Calculated properties

With DFT (PBEsol), we obtain for TiW (P42/mmc, no. 131) a unit cell volume of 125.4 Å³ and a number of atoms in the cell of 8.
Calculations on AlB2-type WB2 with MACE-MPA-0 (machine-learned potential) yield a cell volume V (Z = 1) of 26.26 Å³.
With DFT (r2SCAN), we obtain for Mg2NCl (I-42d, no. 122) a volume of the conventional unit cell (Z = 4) of 282.2 Å³ and a volume per atom of 17.64 Å³.
With PET-MAD-S 1.6 (machine-learned potential), we obtain for SnGeSSe (Cm) a unit-cell volume of 200.6 Å³ and a number of atoms in the cell of 8.
With r²SCAN+D3(BJ), we obtain for C4H4As8 (P21/c) a unit cell volume of 571.5 Å³ and a number of formula units Z of 2.
Calculations on C40 HfSn2 with DFT (r2SCAN) yield a unit cell volume (Z = 3) of 200.4 Å³ and a volume per atom of 22.27 Å³.
Calculations on Rb2MnS2 (Ibam, no. 72) with r²SCAN+rVV10 yield a conventional cell volume (Z = 4) of 574.0 Å³.
With PBE+D3(BJ), we obtain for AgBiAsI (R3m, no. 160) a unit cell volume (hexagonal axes, 12 atoms) of 330.2 Å³.
Calculations on hexagonal Li3Sb (P63/mmc) with PET-OMat-S (machine-learned potential) yield a volume of the conventional unit cell of 158.5 Å³ and a number of formula units Z of 2.
With DFT (r2SCAN), we obtain for Bi3Ta12WO36 (P1) a unit cell volume of 668.7 Å³ and a number of formula units Z of 1.
Calculations on Sr2HfAlO6 (Fm-3m, no. 225) with SCAN yield a cell volume of 487.8 Å³ and a number of atoms in the cell of 40.
With MEAM (force field), we obtain for Fe5CoNi4 (P4/m) (remark: doubtful: it relaxed to a cell whose proportions differ from the given one's by over 8%) a unit cell volume of 114.6 Å³ and a number of atoms in the cell of 10.